Crystal & Space group & Theory & Result \\
\hline
V2HfC3 & No. 164 & r2SCAN & conventional cell volume (Z = 1) 60.37 Å³ \\
InKAs2O7 & No. 2 & r2SCAN & conventional cell volume (44 atoms) 668.8 Å³ \\
PbTe2 & No. 140 & GFN1-xTB (tight binding) & conventional cell volume 332.2 Å³; number of formula units Z 4 \\
Lu2Pt5Si2 & P4/mmm & HSEsol & volume of the conventional unit cell (Z = 1) 146.5 Å³ \\